{"formula": "Ba2NaB17C", "sg": "Cm", "xc": "DFT (r2SCAN)", "unit cell volume (42 atoms) [Å³]": 446.0, "volume per atom [Å³]": 10.62}
{"formula": "LiSeO2F", "sg": "P21/m", "xc": "DFT (r2SCAN)", "unit cell volume [Å³]": 136.5, "number of atoms in the cell": 10}
{"formula": "PdCdRb2Cl6", "sg": "Fm-3m", "xc": "r2SCAN+rVV10", "unit cell volume (Z = 4) [Å³]": 1047}
{"formula": "Ca5Ni14B10", "sg": "Fmmm", "xc": "DFT-PBE", "unit cell volume [Å³]": 1299, "number of atoms in the cell": 116, "volume per atom [Å³]": 11.20}